Task: estimate the Stillinger-Weber (force field) result for Hg8S3SeTe4 (#156).
Answer: cell volume V 471.2 Å³, number of atoms in the cell 16 and volume per atom 29.45 Å³

Q: What does GGA-PBEsol give for CuBiS2 (#43)?
A: The cell volume V is 677.4 Å³, the number of atoms in the cell is 32 and the volume per atom is 21.17 Å³.

Task: estimate the r²SCAN result for Zr2CoNi5 (#38).
Answer: cell volume V 206.6 Å³, number of formula units Z 2 and volume per atom 12.91 Å³

Task: estimate the r²SCAN result for Mg3Mo2O9 (#11).
Answer: cell volume V 413.6 Å³ and number of formula units Z 2

Task: estimate the HSE result for NbCoIrSi2 (#119).
Answer: cell volume V (Z = 2) 136.9 Å³

Task: estimate the PET-OMAD-S (machine-learned potential) result for Ca4MgSe5 (#166).
Answer: cell volume V (hexagonal axes) 725.2 Å³ and number of formula units Z 3

Task: estimate the GGA-PBEsol result for K2SnGeO4 (#5).
Answer: cell volume V (16 atoms) 270.9 Å³ and volume per atom 16.93 Å³

Q: What does r²SCAN give for TaNiAu (Imm2)?
A: The cell volume V is 90.18 Å³, the number of formula units Z is 2 and the volume per atom is 15.03 Å³.

Task: estimate the PET-OMAD-S (machine-learned potential) result for CdHgZn3Te5 (#44).
Answer: cell volume V 609.1 Å³ and number of atoms in the cell 20

Q: What does GGA-PBEsol give for L10 CoPt (#123)?
A: The cell volume V (2 atoms) is 25.82 Å³ and the volume per atom is 12.91 Å³.

Task: estimate the GGA-PBEsol result for TiMo2Si3C6 (#156).
Answer: cell volume V (Z = 1) 138.3 Å³

Q: What does PET-MAD-S 1.6+D3(BJ) (machine-learned potential) give for In6GaP3Sb4 (#8)?
A: The cell volume V is 818.0 Å³, the number of formula units Z is 2 and the volume per atom is 29.21 Å³.

Task: estimate the r²SCAN+rVV10 result for BiGeTe3 (#148).
Answer: cell volume V (hexagonal axes) 1018 Å³ and number of atoms in the cell 30

Task: estimate the r²SCAN result for Ti2RuPtGa2 (#187).
Answer: cell volume V (6 atoms) 89.04 Å³

Q: What does r²SCAN+rVV10 give for RbC2H (#129)?
A: The cell volume V (8 atoms) is 169.1 Å³.

Q: What does GGA-PBEsol give for InAlBP3 (#156)?
A: The cell volume V (Z = 1) is 113.4 Å³.

Task: estimate the MACE-MPA-0+D3(BJ) (machine-learned potential) result for SnO2 (#137).
Answer: cell volume V 68.95 Å³ and number of formula units Z 2

Task: estimate the HSE06+D3 result for Be2F3I (Cm).
Answer: cell volume V 241.9 Å³ and number of formula units Z 2

Task: estimate the MACE-MPA-0 (machine-learned potential) result for Ag2TeBr4I2 (I4/m).
Answer: cell volume V (Z = 2) 686.5 Å³

Task: estimate the optPBE-vdW result for 3R-NbSe2 (#160).
Answer: cell volume V (hexagonal axes) 208.5 Å³ and number of atoms in the cell 9

Q: What does r²SCAN give for YBiTe (#129)?
A: The cell volume V is 180.1 Å³ and the number of atoms in the cell is 6.

Task: estimate the WC result for K2Li2TeS (Imma).
Answer: cell volume V 616.4 Å³, number of formula units Z 4 and volume per atom 25.68 Å³

Q: What does r²SCAN give for MnPt2Ni4 (#12)?
A: The cell volume V (14 atoms) is 176.8 Å³.

Task: estimate the r²SCAN+D3(BJ)-ATM+SOC result for BaMgAu2Ga (#119).
Answer: cell volume V 234.2 Å³ and number of formula units Z 2

Task: estimate the r²SCAN+U result for Sr2IrVO6 (#87).
Answer: cell volume V 234.4 Å³, number of formula units Z 2 and volume per atom 11.72 Å³

Q: What does r²SCAN give for Zr4Cd2O (#2)?
A: The cell volume V is 135.9 Å³ and the number of formula units Z is 1.

Q: What does MACE-MPA-0 (machine-learned potential) give for Al2FeCo3 (#164)?
A: The cell volume V (Z = 1) is 70.03 Å³.

Task: estimate the OFR2 result for Ni4SnSb (#99).
Answer: cell volume V (Z = 1) 84.32 Å³ and volume per atom 14.05 Å³

Q: What does PET-OMAD-S (machine-learned potential) give for BaCdGa3 (#22)?
A: The cell volume V is 461.0 Å³ and the number of formula units Z is 4.

Q: What does SG4 give for ScInTe2 (P-3m1)?
A: The cell volume V is 116.8 Å³ and the number of formula units Z is 1.

Task: estimate the SevenNet-0 (machine-learned potential) result for MnCuAl4 (#97).
Answer: cell volume V 182.0 Å³ and number of atoms in the cell 12

Task: estimate the r²SCAN+rVV10 result for Cs2NiO3 (#67).
Answer: cell volume V (Z = 4) 517.7 Å³